First-principles data

Within r2SCAN+U, triclinic K$_2$CaPu$_3$O$_{12}$ (space group No. 2) is found to have a volume per atom of 16.0 Å³ per atom.
hexagonal Ta$_2$Cr$_3$Cu (space group No. 194) was studied in DFT (r2SCAN), where its reflectance at 450 nm equals 58 %, its reflectance at 550 nm equals 61 %, its reflectance at 633 nm equals 62 % and its reflectance at 650 nm equals 62 %.
amorphous Hf0.9Nb0.1O2.05 on 4H-SiC was studied in dielectric-dependent PBE0 (remark: a learned potential made the glass), where its computed E$_g$ (insulator) equals 5.882 eV.
bixbyite Sc$_2$O$_3$ was studied in DFT (r2SCAN), where its most intense Raman peak equals 415 cm^-1, its Raman peak area percent (strongest line) equals 68, its Raman efficiency of the strongest peak equals 320 ×10⁻⁹ per cm per sr, its Raman scattering efficiency integrated over the whole spectrum equals 470 ×10⁻⁹ per cm per sr and its average electronic contribution to the dielectric constant equals 4.26. In experiments on Sc2O3 (Ia-3), the electronic permittivity is 4 (square of refractive index).
An isolated sheet of monoclinic InGa$_2$Te$_3$ (space group No. 8) (2 ML) was studied in HSE06+D3(BJ), where its computed smallest direct gap equals 1.939 eV and its hole effective mass m$_h$* harmonically averaged over directions equals 0.663 mₑ.
rhombohedral NaUO$_4$ (space group No. 166) (under biaxial strain of +3.6% in the (0001) plane) was studied in DFT (r2SCAN) (remark: without LO-TO splitting), where its highest-frequency Γ mode without LO–TO splitting equals 783 cm^-1.
Within DFT (r2SCAN), Rh5Zn4Ga (space group P4/mmm) is found to have a number of electrons in occupied 4p states per Ga atom of 2.2 and a normalized first moment of the occupied Ga 4p projected density of states about E$_F$ of -4.13 eV.
Within r2SCAN+rVV10, P-3m1 PtSe2(0001) on P63mc ZnS(10-10) [4H polytype], fit 3 (remark: this method failed a lab check: work of separation) is found to have a work of separation of 0.400 J m-2.